Calculated properties

| compound | functional | remark | conduction offset (film less substrate) [eV] |
|---|---|---|---|
| I-42d CuAlS2(110) on F-43m ZnS(110) | r2SCAN+rVV10 with HSE06 band edges | this method missed its lab check | 0.35 |